Crystal; Space group; Method; Remark; Result
SrMg5Ge3; Cmcm; r2SCAN; -; magnetic moment 0.00 μB per formula unit
ZnBe2Se3; Cc; r2SCAN+rVV10; -; total magnetic moment 0.00 μB/formula unit
Zr15Ni16Sn14Sb2; Cm; r2SCAN; -; magnetic moment 0.00 μB/formula unit
SrU2S5; P21/c; r2SCAN; -; total magnetic moment 4.0 μB per formula unit
L10-ordered FeAu; -; HSE06; -; net magnetic moment per f.u. 3.28 μB
CuInO; P1; r2SCAN; -; magnetic moment 0.00 μB/formula unit
Cs2MgNiF6; P4/mmm; r2SCAN; -; total magnetic moment 0.00 μB per formula unit
SrLa2RuO6; R-3; PBEsol; another spin order may be lower; magnetic moment per formula unit 2.0 μB
TiAg3; P4/nmm; r2SCAN; -; total magnetic moment 0.00 μB per formula unit
SrInAlO4; I4mm; r2SCAN; -; magnetic moment per formula unit 0.00 μB
fayalite (ferrous orthosilicate); -; vdW-DF-cx; in its own antiferromagnetic order; magnetic moment per formula unit 0.00 μB
NaCeP2Se6; P21/c; r2SCAN+rVV10; -; magnetic moment 1.0 μB per formula unit